Calculated properties

Ba2 Cu1 O8 P2 (C2/m, No. 12) by r2SCAN => electrons per atom (filled shells, O 2p) 5.1, band centre from the valence band top (filled shells, O 2p) -2.95 eV
FrPuO4 (P4/mmm) by r²SCAN+U => electrons per atom (filled shells, Pu 6d) 1.6, band centre from the valence band top (filled shells, Pu 6d) -3.50 eV, electrons per atom (filled shells, Pu 5f) 4.7, band centre from the valence band top (filled shells, Pu 5f) -2.09 eV, electrons per atom (filled shells, O 2p) 4.4, band centre from the valence band top (filled shells, O 2p) -2.35 eV
KTc2O2F9 (P2/c) by r²SCAN+rVV10 => electrons per atom (filled shells, F 2p) 5.5, band centre from the valence band top (filled shells, F 2p) -3.90 eV
Zn2Sn (Cmcm) by r2SCAN => electrons per atom (filled shells, Zn 3d) 10, band centre from the Fermi level (filled shells, Zn 3d) -7.83 eV, electrons per atom (filled shells, Sn 5s) 1.8, band centre from the Fermi level (filled shells, Sn 5s) -7.10 eV, electrons per atom (filled shells, Sn 5p) 3.2, band centre from the Fermi level (filled shells, Sn 5p) -3.48 eV
Ag2 Au2 Zn7 (Imm2, No. 44) by r2SCAN => electrons per atom (filled shells, Ag 4d) 9.9, band centre from the Fermi level (filled shells, Ag 4d) -5.41 eV, electrons per atom (filled shells, Au 5d) 9.8, band centre from the Fermi level (filled shells, Au 5d) -5.37 eV, electrons per atom (filled shells, Zn 3d) 10, band centre from the Fermi level (filled shells, Zn 3d) -7.85 eV
C15H9F5N2O2SSe (P-1) by r²SCAN+rVV10 => electrons per atom (filled shells, C 2p) 2.8, band centre from the valence band top (filled shells, C 2p) -5.07 eV, electrons per atom (filled shells, H 1s) 0.7, band centre from the valence band top (filled shells, H 1s) -6.22 eV, electrons per atom (filled shells, O 2p) 4.4, band centre from the valence band top (filled shells, O 2p) -3.93 eV
S2 Si1 Te1 Y4 (P2/m, No. 10) by r2SCAN => electrons per atom (filled shells, Y 4d) 2.1, electrons per atom (filled shells, Si 3p) 3.3, band centre from the Fermi level (filled shells, Si 3p) -1.95 eV, electrons per atom (filled shells, Te 5s) 1.6, band centre from the Fermi level (filled shells, Te 5s) -12.66 eV, electrons per atom (filled shells, Te 5p) 4.5
C1 Ga1 La4 (Cmc21, No. 36) by r2SCAN => electrons per atom (filled shells, Ga 4p) 2.2, band centre from the Fermi level (filled shells, Ga 4p) -1.31 eV, electrons per atom (filled shells, C 2p) 3.0, band centre from the Fermi level (filled shells, C 2p) -2.17 eV
Au1 O4 Y2 (I4/mmm, No. 139) by r2SCAN => electrons per atom (filled shells, Y 4d) 1.2, band centre from the Fermi level (filled shells, Y 4d) -4.59 eV, electrons per atom (filled shells, Au 5d) 9.1, band centre from the Fermi level (filled shells, Au 5d) -4.91 eV, electrons per atom (filled shells, O 2p) 5.0, band centre from the Fermi level (filled shells, O 2p) -4.27 eV
Li2 O7 S2 (Pnma, No. 62) by r2SCAN => electrons per atom (filled shells, S 3p) 1.3, band centre from the valence band top (filled shells, S 3p) -6.34 eV, electrons per atom (filled shells, O 2p) 4.9, band centre from the valence band top (filled shells, O 2p) -2.94 eV
F5 Mg1 Ti1 (C2/c, No. 15) by r²SCAN+U => electrons per atom (filled shells, Ti 3d) 1.9, band centre from the valence band top (filled shells, Ti 3d) -3.44 eV, electrons per atom (filled shells, F 2p) 5.7, band centre from the valence band top (filled shells, F 2p) -5.53 eV
Pb3 Te1 Zr5 (P63/mcm, No. 193) by r2SCAN => electrons per atom (filled shells, Te 5s) 1.6, band centre from the Fermi level (filled shells, Te 5s) -13.24 eV, electrons per atom (filled shells, Te 5p) 4.2, band centre from the Fermi level (filled shells, Te 5p) -4.98 eV
SmPdZn (P-62m) by r2SCAN => electrons per atom (filled shells, Sm 5d) 2.4, band centre from the Fermi level (filled shells, Sm 5d) -2.32 eV, electrons per atom (filled shells, Pd 4d) 9.4, band centre from the Fermi level (filled shells, Pd 4d) -3.50 eV, electrons per atom (filled shells, Zn 3d) 10, band centre from the Fermi level (filled shells, Zn 3d) -7.26 eV
Na1 O8 P2 Ru1 (R-3, No. 148) by r2SCAN => electrons per atom (filled shells, Ru 4d) 5.6, band centre from the valence band top (filled shells, Ru 4d) -4.36 eV, electrons per atom (filled shells, P 3p) 1.1, band centre from the valence band top (filled shells, P 3p) -5.33 eV, electrons per atom (filled shells, O 2p) 4.9, band centre from the valence band top (filled shells, O 2p) -3.30 eV
Ce2 Na3 S6 Th1 (C2/m, No. 12) by r2SCAN => electrons per atom (filled shells, Ce 5d) 1.8, electrons per atom (filled shells, Ce 4f) 1.3, band centre from the Fermi level (filled shells, Ce 4f) -0.95 eV, electrons per atom (filled shells, Th 6d) 2.3, electrons per atom (filled shells, Th 5f) 0.6, band centre from the Fermi level (filled shells, Th 5f) -3.75 eV
filled skutterudite ThFe4P12 by r2SCAN => electrons per atom (filled shells, P 3p) 3.4, band centre from the valence band top (filled shells, P 3p) -4.38 eV
V2OF7 (Pc) by r²SCAN+U+rVV10 => electrons per atom (filled shells, V 3d) 2.7, band centre from the valence band top (filled shells, V 3d) -4.77 eV, electrons per atom (filled shells, O 2p) 4.5, band centre from the valence band top (filled shells, O 2p) -3.68 eV, electrons per atom (filled shells, F 2p) 5.5, band centre from the valence band top (filled shells, F 2p) -4.20 eV
Cd2 O1 S1 (Cmc21, No. 36) by r2SCAN => electrons per atom (filled shells, Cd 4d) 9.9, band centre from the valence band top (filled shells, Cd 4d) -7.48 eV, electrons per atom (filled shells, O 2p) 5.3, band centre from the valence band top (filled shells, O 2p) -2.46 eV, electrons per atom (filled shells, S 3p) 5.2, band centre from the valence band top (filled shells, S 3p) -2.10 eV
α-Co2P2O7 by r²SCAN+U => electrons per atom (filled shells, Co 3d) 7.2, band centre from the valence band top (filled shells, Co 3d) -2.47 eV, electrons per atom (filled shells, P 3p) 1.1, band centre from the valence band top (filled shells, P 3p) -6.24 eV, electrons per atom (filled shells, O 2p) 5.1, band centre from the valence band top (filled shells, O 2p) -3.85 eV
C10H10O2S2 (P21, No. 4) by r²SCAN+rVV10 => electrons per atom (filled shells, C 2p) 2.9, band centre from the valence band top (filled shells, C 2p) -4.73 eV, electrons per atom (filled shells, H 1s) 0.7, band centre from the valence band top (filled shells, H 1s) -5.44 eV, electrons per atom (filled shells, O 2p) 4.8, band centre from the valence band top (filled shells, O 2p) -3.49 eV
In1 Pd9 Zr2 (P4/mmm, No. 123) by r2SCAN => electrons per atom (filled shells, In 5p) 1.9, band centre from the Fermi level (filled shells, In 5p) -3.79 eV
Ba2CdSbP (P21/m) by r²SCAN+rVV10 => electrons per atom (filled shells, Sb 5p) 4.7, band centre from the valence band top (filled shells, Sb 5p) -1.64 eV, electrons per atom (filled shells, P 3p) 4.9, band centre from the valence band top (filled shells, P 3p) -1.40 eV
Cr1 Mg1 O12 P3 Ti1 (R3c, No. 161) by r²SCAN+U => electrons per atom (filled shells, Cr 3d) 4.0, band centre from the valence band top (filled shells, Cr 3d) -2.30 eV, electrons per atom (filled shells, Ti 3d) 1.9, band centre from the valence band top (filled shells, Ti 3d) -4.85 eV, electrons per atom (filled shells, P 3p) 1.0, band centre from the valence band top (filled shells, P 3p) -6.07 eV
Ba4 Bi2 O1 (P21/m, No. 11) by r²SCAN+rVV10 => electrons per atom (filled shells, O 2p) 5.2, band centre from the valence band top (filled shells, O 2p) -3.16 eV
CaMn2PuO6 (Cm) by r²SCAN+U => electrons per atom (filled shells, Mn 3d) 4.9, band centre from the Fermi level (filled shells, Mn 3d) -4.62 eV, electrons per atom (filled shells, Pu 6d) 1.3, band centre from the Fermi level (filled shells, Pu 6d) -4.85 eV, electrons per atom (filled shells, Pu 5f) 5.0, band centre from the Fermi level (filled shells, Pu 5f) -2.09 eV
C12H32Au2Cl8N2O6 (P-1) by r²SCAN+rVV10 => electrons per atom (filled shells, C 2p) 2.8, band centre from the valence band top (filled shells, C 2p) -4.99 eV, electrons per atom (filled shells, O 2p) 4.6, band centre from the valence band top (filled shells, O 2p) -3.44 eV, electrons per atom (filled shells, Cl 3p) 5.4, band centre from the valence band top (filled shells, Cl 3p) -1.97 eV
C13H18N2O5 (P21, No. 4) by r²SCAN+rVV10 => electrons per atom (filled shells, C 2p) 2.7, band centre from the valence band top (filled shells, C 2p) -5.12 eV, electrons per atom (filled shells, H 1s) 0.6, band centre from the valence band top (filled shells, H 1s) -5.31 eV, electrons per atom (filled shells, O 2p) 4.7, band centre from the valence band top (filled shells, O 2p) -3.19 eV
Ir7 Si6 Zr4 (Im-3m, No. 229) by r2SCAN => electrons per atom (filled shells, Zr 4d) 3.0, band centre from the Fermi level (filled shells, Zr 4d) -3.94 eV, electrons per atom (filled shells, Ir 5d) 8.0, band centre from the Fermi level (filled shells, Ir 5d) -4.24 eV, electrons per atom (filled shells, Si 3p) 2.9, band centre from the Fermi level (filled shells, Si 3p) -4.95 eV
Ga1 Ru3 Y2 (P63/mmc, No. 194) by r2SCAN => electrons per atom (filled shells, Ga 4p) 2.2, band centre from the Fermi level (filled shells, Ga 4p) -3.05 eV
Sr2FeSnO6 (Fm-3m) by r²SCAN+U => electrons per atom (filled shells, O 2p) 5.2, band centre from the Fermi level (filled shells, O 2p) -2.47 eV
C13H17FO3S (P21) by r²SCAN+rVV10 => electrons per atom (filled shells, C 2p) 2.9, band centre from the valence band top (filled shells, C 2p) -4.01 eV, electrons per atom (filled shells, H 1s) 0.7, band centre from the valence band top (filled shells, H 1s) -4.38 eV, electrons per atom (filled shells, O 2p) 4.7, band centre from the valence band top (filled shells, O 2p) -3.34 eV
Hf3 Na4 S8 U1 (R-3m, No. 166) by r2SCAN => electrons per atom (filled shells, U 6d) 2.5, electrons per atom (filled shells, U 5f) 3.0, band centre from the Fermi level (filled shells, U 5f) -1.03 eV, electrons per atom (filled shells, Hf 5d) 2.8, electrons per atom (filled shells, S 3p) 4.8, band centre from the Fermi level (filled shells, S 3p) -4.70 eV